{"compound": "intermetallic CaMg6Y2", "space_group": "P-31m", "system": "neutral Ca-site vacancy, 54-site supercell, all Δμ = 0 relative to the elemental phases", "method": "DFT-r2SCAN", "ΔEf [eV]": 1.3}
{"compound": "ZnRhTeO6", "space_group": "P-31c", "method": "DFT-r2SCAN", "magnetic ordering (Curie) temperature [K]": 168, "T_ord (mean field) [K]": 237, "Weiss temperature [K]": 237, "bandwidth of the spin-wave dispersion [meV]": 178}
{"compound": "Pb4SnSTe4", "space_group": "R-3m", "method": "PET-OMAD-S (machine-learned potential)", "remark": "without LO-TO splitting", "maximum zone-center phonon frequency (no LO-TO splitting) [1/cm]": 182}
{"compound": "indium rhodium telluride InRh2Te3", "space_group": "P-3m1", "method": "DFT-r2SCAN", "ρλ product along the least favorable axis [×10⁻¹⁶ Ω m²]": 31.8}